Computed values

Within r²SCAN+rVV10, Rh3 Ru5 (Pmm2) is found to have a net magnetic moment of 0.00 μB per formula unit.

Within r²SCAN, Zr8FeCoZn2 (I4/mmm) (remark: another spin order may be lower) is found to have a net magnetic moment of 1.81 μB per formula unit.

Within r²SCAN+rVV10, Cd1 Mg2 S3 (Fdd2) is found to have a net magnetic moment of 0.00 μB per formula unit.

Within HSE, ZnCN2 (I-42d) is found to have a net magnetic moment of 0.00 μB per formula unit.